DFT results

When NbO(AsO4) [P4/n, no. 85] (at 600 K) is calculated with DFT (r2SCAN), the heat-carrier mean free path (median) is 14 nm, the median v_g (heat carriers) is 3.1 km/s and the thermal-conductivity-weighted median phonon lifetime is 4.5 ps.
We ran r²SCAN+U on ZrMoO4 [C2/m] (at 300 K) and found that its heat-carrier mean free path (median) is 37 nm, its median v_g (heat carriers) is 3.9 km/s and its thermal-conductivity-weighted median phonon lifetime is 8.0 ps.
When CaTaO2N [Pmc21] (at 300 K) is calculated with DFT (r2SCAN), the heat-carrier mean free path (median) is 19 nm, the median v_g (heat carriers) is 3.1 km/s and the thermal-conductivity-weighted median phonon lifetime is 6.1 ps.
We ran DFT (r2SCAN) on Si2BAs [I-42d, no. 122] (at 600 K) and found that its heat-carrier mean free path (median) is 160 nm, its median v_g (heat carriers) is 4.2 km/s and its thermal-conductivity-weighted median phonon lifetime is 31 ps.
When Zr2Ni2GaBi [I-42d, no. 122] (at 600 K) is calculated with DFT (r2SCAN), the heat-carrier mean free path (median) is 27 nm, the median v_g (heat carriers) is 2.7 km/s and the thermal-conductivity-weighted median phonon lifetime is 9.2 ps.
When Cu3Cr8SnS16 [R3m, no. 160] (at 600 K) is calculated with DFT (r2SCAN), the heat-carrier mean free path (median) is 57 nm, the median v_g (heat carriers) is 3.0 km/s and the thermal-conductivity-weighted median phonon lifetime is 16 ps.
We ran DFT (r2SCAN) on Li2SrGeS4 [I-42m, no. 121] (at 600 K) and found that its heat-carrier mean free path (median) is 9.4 nm, its median v_g (heat carriers) is 2.6 km/s and its thermal-conductivity-weighted median phonon lifetime is 3.6 ps.
We ran r²SCAN+rVV10 on wurtzite InP (at 600 K) and found that its heat-carrier mean free path (median) is 200 nm, its median v_g (heat carriers) is 2.4 km/s and its thermal-conductivity-weighted median phonon lifetime is 94 ps.
We ran DFT (r2SCAN) on AgZnPS4 [I-4] (at 300 K) and found that its heat-carrier mean free path (median) is 59 nm, its median v_g (heat carriers) is 2.0 km/s and its thermal-conductivity-weighted median phonon lifetime is 28 ps.
We ran DFT (r2SCAN) on CoGa2S4 [I-42m, no. 121] (at 300 K) and found that its heat-carrier mean free path (median) is 140 nm, its median v_g (heat carriers) is 2.7 km/s and its thermal-conductivity-weighted median phonon lifetime is 40 ps.
We ran r²SCAN+U on CrO [Cccm, no. 66] (at 300 K) and found that its heat-carrier mean free path (median) is 98 nm, its median v_g (heat carriers) is 3.9 km/s and its thermal-conductivity-weighted median phonon lifetime is 24 ps.
We ran DFT (r2SCAN) on matlockite-type NdOCl (at 300 K) and found that its heat-carrier mean free path (median) is 11 nm, its median v_g (heat carriers) is 2.5 km/s and its thermal-conductivity-weighted median phonon lifetime is 5.1 ps.
When HfVBr6 [P-31m, no. 162] (at 600 K) is calculated with r²SCAN+U+rVV10, the heat-carrier mean free path (median) is 13 nm, the median v_g (heat carriers) is 2.5 km/s and the thermal-conductivity-weighted median phonon lifetime is 4.8 ps.
We ran r²SCAN+U on Mn3SiS2F6 [C2] (at 300 K) and found that its heat-carrier mean free path (median) is 4.6 nm, its median v_g (heat carriers) is 2.3 km/s and its thermal-conductivity-weighted median phonon lifetime is 2.3 ps.
When Na2CdTeS [P3m1] (at 300 K) is calculated with r²SCAN+rVV10, the heat-carrier mean free path (median) is 13 nm, the median v_g (heat carriers) is 1.7 km/s and the thermal-conductivity-weighted median phonon lifetime is 7.3 ps.
We ran r²SCAN+rVV10 on Cs3InO3 [P21/c, no. 14] (at 300 K) and found that its heat-carrier mean free path (median) is 11 nm, its median v_g (heat carriers) is 1.4 km/s and its thermal-conductivity-weighted median phonon lifetime is 7.8 ps.
We ran r²SCAN+U on GaCrMoO6 [P42nm, no. 102] (at 300 K) and found that its heat-carrier mean free path (median) is 34 nm, its median v_g (heat carriers) is 4.1 km/s and its thermal-conductivity-weighted median phonon lifetime is 6.3 ps.
When NiGa2Se4 [P-3m1] (at 300 K) is calculated with r²SCAN+rVV10, the heat-carrier mean free path (median) is 48 nm, the median v_g (heat carriers) is 2.1 km/s and the thermal-conductivity-weighted median phonon lifetime is 21 ps.
When MnO(SeO4) [C2/c, no. 15] (at 300 K) is calculated with r²SCAN+U, the heat-carrier mean free path (median) is 31 nm, the median v_g (heat carriers) is 3.4 km/s and the thermal-conductivity-weighted median phonon lifetime is 8.2 ps.
We ran DFT (r2SCAN) on AuGaCr4S8 [F-43m, no. 216] (at 300 K) and found that its heat-carrier mean free path (median) is 22 nm, its median v_g (heat carriers) is 2.5 km/s and its thermal-conductivity-weighted median phonon lifetime is 10 ps.
We ran DFT (r2SCAN) on defect chalcopyrite HgAl2Se4 [I-4, no. 82] (at 300 K) and found that its heat-carrier mean free path (median) is 110 nm, its median v_g (heat carriers) is 1.8 km/s and its thermal-conductivity-weighted median phonon lifetime is 47 ps.
When MgSiTeO6 [P-31c, no. 163] (at 300 K) is calculated with DFT (r2SCAN), the heat-carrier mean free path (median) is 61 nm, the median v_g (heat carriers) is 4.3 km/s and the thermal-conductivity-weighted median phonon lifetime is 12 ps.
We ran DFT (r2SCAN) on ZnGaPS [R3m, no. 160] (at 600 K) and found that its heat-carrier mean free path (median) is 170 nm, its median v_g (heat carriers) is 3.2 km/s and its thermal-conductivity-weighted median phonon lifetime is 52 ps.
When Hf3Ge2 [P4/mbm, no. 127] (at 300 K) is calculated with DFT (r2SCAN), the heat-carrier mean free path (median) is 78 nm, the median v_g (heat carriers) is 2.5 km/s and the thermal-conductivity-weighted median phonon lifetime is 32 ps.